formula & space group & theory & remark & result \\
\hline
Ti3AlC & Pm-3m & r²SCAN & - & ratio of the second-greatest to the greatest of the three principal plasma energies 1; share of sunlight that a flat surface absorbs 50 %; transmittance of daylight through a film 200 nm thick 0.00 %; plasmonic quality −ε1/ε2 at 555 nm 0.00; reflectance at 555 nm 54 %; contrast of the reflectance between polarisations at 555 nm 0 points \\
La$_{3}$MgO & Pm$\bar{3}$m, cubic & r²SCAN & - & ratio of the second-greatest to the greatest of the three principal plasma energies 1; share of sunlight that a flat surface absorbs 38 %; transmittance of daylight through a film 200 nm thick 0.00 %; plasmonic quality −ε1/ε2 at 555 nm 0.81; reflectance at 555 nm 67 %; contrast of the reflectance between polarisations at 555 nm 0 points \\
Ge$_{2}$NbN$_{4}$ & P6$_{3}$/mmc, hexagonal & r²SCAN & only rough, in a semimetal & ratio of the second-greatest to the greatest of the three principal plasma energies 1 \\
Ba$_{3}$La$_{2}$Ge$_{2}$Se$_{4}$ & R3m, rhombohedral & r²SCAN+rVV10 & - & ratio of the second-greatest to the greatest of the three principal plasma energies 1; share of sunlight that a flat surface absorbs 65 %; transmittance of daylight through a film 200 nm thick 1 %; plasmonic quality −ε1/ε2 at 555 nm 0.00; reflectance at 555 nm 20 %; contrast of the reflectance between polarisations at 555 nm 2 points \\
NiCu7 & R-3m & r²SCAN & - & ratio of the second-greatest to the greatest of the three principal plasma energies 1; share of sunlight that a flat surface absorbs 23 %; transmittance of daylight through a film 10 nm thick 33 %; plasmonic quality −ε1/ε2 at 633 nm 1.00; reflectance at 633 nm 70 %; contrast of the reflectance between polarisations at 633 nm 2 points \\
GaV$_{2}$O$_{4}$ & I4$_{1}$/amd, tetragonal & r²SCAN & - & ratio of the second-greatest to the greatest of the three principal plasma energies 1; share of sunlight that a flat surface absorbs 81 %; transmittance of daylight through a film 10 nm thick 86 %; plasmonic quality −ε1/ε2 at 633 nm 0.00; reflectance at 633 nm 15 %; mean ε2 of the transitions between bands from 800 to 2500 nm 0.4 \\
Ti4CN3 & R-3m & r²SCAN & - & ratio of the second-greatest to the greatest of the three principal plasma energies 1; share of sunlight that a flat surface absorbs 36 %; transmittance of daylight through a film 10 nm thick 61 %; plasmonic quality −ε1/ε2 at 800 nm 3.64; reflectance at 800 nm 87 %; contrast of the reflectance between polarisations at 800 nm 0 points \\
BaLaBi & I4/mmm & r²SCAN & - & ratio of the second-greatest to the greatest of the three principal plasma energies 1; share of sunlight that a flat surface absorbs 60 %; transmittance of daylight through a film 10 nm thick 38 %; plasmonic quality −ε1/ε2 at 633 nm 0.00; reflectance at 633 nm 33 %; contrast of the reflectance between polarisations at 633 nm 10 points \\